crystal & space group & functional & result \\
\hline
MgUF6 & Fm-3m & r2SCAN+U & U magnetic moment 1.67 Bohr magnetons \\
K2LiTiBr6 & P21/c & r2SCAN+U+rVV10 & Ti magnetic moment 0.89 Bohr magnetons \\